* In<sub>2</sub>IrLa<sub>3</sub>Mg<sub>3</sub> [P-62m, hexagonal]: DFT (r2SCAN) total spin magnetic moment with spin-orbit coupling 0.71 μB per formula unit
* trigonal GeO<sub>2</sub>(10-10)/trigonal Ba<sub>3</sub>MgNb<sub>2</sub>O<sub>9</sub>(0001): r2SCAN+rVV10 d<sub>min</sub> (film–substrate) 1.77 angstrom, interfacial dipole shift 4.05 eV
* Cl<sub>4</sub>CsKPd [Pmmm, orthorhombic], +1.5% equibiaxial strain in (001): BEEF-vdW strain energy 0.842 meV per atom, direction-averaged in-plane stress σ<sub>ip</sub> (positive for tension) 0.357 GPa
* AgHg<sub>2</sub>Pd<sub>3</sub> [Cmmm, orthorhombic]: DFT (r2SCAN) computed band gap E<sub>g</sub> 0.00 eV
* O<sub>16</sub>Sr<sub>2</sub>Ti<sub>7</sub> [R-3, rhombohedral], p-type conduction: HSE06 + SOC S (600 K, doping 1e+18 cm⁻³) 795 uV/K, S (600 K, doping 1e+19 cm⁻³) 597 uV/K, S (600 K, doping 1e+20 cm⁻³) 399 uV/K, S (600 K, doping 1e+21 cm⁻³) 206 uV/K
* In<sub>3</sub>Pd<sub>2</sub> [P-3m1, trigonal]: PET-OMat-S (machine-learned potential) (remark: without LO-TO splitting) highest Γ-point phonon frequency 169 cm^-1
* CdLi<sub>2</sub>Te<sub>2</sub> [P2<sub>1</sub>/m, monoclinic], under 1.5 GPa pressure: vdW-DF3-opt1 directionally averaged hole effective mass (harmonic mean) 0.370 m₀
* Sb(0001)/Ta<sub>2</sub>O<sub>5</sub>(100) (B-type pentoxide type) interface: r2SCAN+rVV10 with HSE06 band edges electron injection barrier 0.494 eV
* LiNbO2 [P63/mmc], self-trapped hole: DFT (r2SCAN) (remark: no self-trapped carrier was found) polaron self-trapping energy 0.00 eV
* rock-salt NZr: DFT (r2SCAN) relative spread of the superconducting gap over the Fermi surface (r2SCAN, with any SOC correction) 46 %, clean-limit λ<sub>L</sub> (r2SCAN, SOC-corrected where applicable) 30 nm, r2SCAN superconducting coherence length in the clean limit, including any spin-orbit correction 56 nm, λ⟨ω²⟩ (r2SCAN, with any SOC correction) 1221 meV², r2SCAN logarithmically averaged phonon energy ħω_log, with the spin-orbit coupling correction if any 29.4 meV, clean-limit depairing current density 200.2 MA/cm²
* AsGa<sub>5</sub>N<sub>4</sub> [I-4m2, tetragonal], constrained to the Al<sub>5</sub>N<sub>4</sub>As lattice: DFT-PBEsol lowest optical phonon frequency at Γ (imaginary shown as negative) 58.60 cm^-1
* Ba3ZrRuO7 [I4mm]: DFT (r2SCAN) volume per atom 15.3 Å³/atom